Computed values

Bi2O3 (10-1)/SrTiO3 (100) heterointerface
functional: r2SCAN+rVV10 with HSE06 band edges
valence-band offset (Bi2O3 minus SrTiO3): 0.619 eV
conduction-band offset (Bi2O3 minus SrTiO3): 0.344 eV

EuSbO2Cl in Cmcm
functional: DFT-r2SCAN
volume per atom: 18 Å³/atom

Ba2TiSnO6 in Fm-3m, Fe at the Sn position (FeSn)
functional: r2SCAN with HSE06 band edges
remark: further charges may be stable
trap level Et − Ev (2+/3+): 0.80 eV
trap depth Ec − Et (2+/3+): 3.68 eV
trap level Et − Ev (+/2+): 1.01 eV
trap depth Ec − Et (+/2+): 3.47 eV

BaMgSbF in P4/nmm, calculated at 600 K
functional: r2SCAN+rVV10
Λ_median of heat-carrying phonons: 12 nm
median speed of heat-carrying phonons: 2.0 km s⁻¹
median τ of heat-carrying phonons: 5.5 ps